First-principles data

Calculations on Ba4Zn6AlTlSn8 (I-42m, no. 121) with DFT (PBEsol) yield a cell volume V of 1028 Å³ and a number of atoms in the cell of 40.
Calculations on Ga2AlAsSb2 (P3m1, no. 156) with DFT-LDA yield a cell volume V (Z = 1) of 156.9 Å³ and a volume per atom of 26.15 Å³.
With PBE+D3(BJ), we obtain for WMoSe3Te (P3m1, no. 156) a cell volume V of 125.0 Å³ and a number of formula units Z of 1.
With DFT (PBEsol), we obtain for PaPt5Si (P4/mmm, no. 123) a cell volume V (Z = 1) of 116.3 Å³.
Calculations on CaZrSeO6 (P312, no. 149) with DFT (PBEsol) yield a cell volume V (9 atoms) of 115.6 Å³.
Calculations on Zr2InCBi (P-3m1) with r2SCAN+rVV10 yield a cell volume V (Z = 2) of 213.6 Å³.
Calculations on SrIrSn3 (I4mm, no. 107) with r2SCAN meta-GGA yield a cell volume V (10 atoms) of 257.9 Å³.
With r2SCAN meta-GGA, we obtain for MnPd9Ag2 (P4/mmm) a cell volume V (Z = 1) of 183.0 Å³.
With r2SCAN meta-GGA, we obtain for Y6As2P3S (C2/m, no. 12) a cell volume V (24 atoms) of 557.3 Å³.
Calculations on Ca3SnS4 (Pm-3m) with HSE06 hybrid DFT yield a cell volume V (8 atoms) of 188.7 Å³ and a volume per atom of 23.59 Å³.
With PBE+D3(BJ), we obtain for Al2InGa9Se12 (P31m, no. 157) a cell volume V (24 atoms) of 603.6 Å³ and a volume per atom of 25.15 Å³.
Calculations on CdZn3S4 (P-4m2) with PET-MAD-S 1.6 (machine-learned potential) yield a cell volume V (8 atoms) of 167.3 Å³.
With r2SCAN meta-GGA, we obtain for KCaSb (P63/mmc) a cell volume V of 192.8 Å³ and a number of atoms in the cell of 6.
With HSE06 hybrid DFT, we obtain for Rb2ZrI6 (Fm-3m) a cell volume V (36 atoms) of 1628 Å³ and a volume per atom of 45.22 Å³.
With r2SCAN meta-GGA, we obtain for Be2GaC (P-3m1, no. 164) a cell volume V (8 atoms) of 80.08 Å³ and a volume per atom of 10.01 Å³.
With r2SCAN meta-GGA, we obtain for RuC2 (Pmmn, no. 59) a cell volume V of 57.74 Å³ and a number of atoms in the cell of 6.
With r2SCAN meta-GGA, we obtain for YMg2P2 (P-3m1, no. 164) a cell volume V (Z = 1) of 102.3 Å³.
With r2SCAN+rVV10, we obtain for Li4Y3PaTe8 (R-3m, no. 166) a cell volume V (hexagonal axes) of 1369 Å³ and a number of atoms in the cell of 48.
Calculations on Ba2Pd (I4/mmm, no. 139) with AM05 yield a cell volume V (Z = 2) of 228.2 Å³ and a volume per atom of 38.03 Å³.
With vdW-DF2, we obtain for Po (polonium) (R-3m, no. 166) (remark: doubtful) a cell volume V (hexagonal axes) of 125.8 Å³ and a number of atoms in the cell of 3.
With r2SCAN meta-GGA, we obtain for FeAl2Si (P6_3/mmc, no. 194) a cell volume V of 104.9 Å³ and a number of atoms in the cell of 8.
With r2SCAN+rVV10, we obtain for Ti2BN (Cmcm, no. 63) a cell volume V (16 atoms) of 160.6 Å³.
Calculations on GeSi4C (Imm2, no. 44) with PET-OMat-S (machine-learned potential) yield a cell volume V (Z = 2) of 207.5 Å³.
With r2SCAN meta-GGA, we obtain for K2PdAs2 (Cmcm) a cell volume V of 587.8 Å³ and a number of atoms in the cell of 20.